{"compound": "LaMo2B6", "space_group": "Immm", "method": "r²SCAN", "modulus of rigidity (G) [GPa]": 162, "elastic modulus (E) [GPa]": 396, "lateral contraction ratio ν": 0.22, "theoretical density [g/cc]": 6.80, "bulk modulus [GPa]": 236, "universal anisotropy factor AU": 0.42}
{"compound": "tetragonal Y2MgAu4In", "space_group": "P4/mmm, no. 123", "method": "r²SCAN", "modulus of rigidity (G) [GPa]": 21.1, "elastic modulus (E) [GPa]": 59.0, "lateral contraction ratio ν": 0.40, "theoretical density [g/cc]": 11, "bulk modulus [GPa]": 96.2, "universal anisotropy factor AU": 0.09}
{"compound": "hexagonal LuTiB4", "space_group": "P6/mmm, no. 191", "method": "r²SCAN", "modulus of rigidity (G) [GPa]": 229, "elastic modulus (E) [GPa]": 509}
{"compound": "orthorhombic AgMgSnSe4", "space_group": "Imma, no. 74", "method": "r2SCAN+rVV10", "modulus of rigidity (G) [GPa]": 15.7, "elastic modulus (E) [GPa]": 42.3, "lateral contraction ratio ν": 0.35, "theoretical density [g/cc]": 5.65, "bulk modulus [GPa]": 38.1, "universal anisotropy factor AU": 1.6}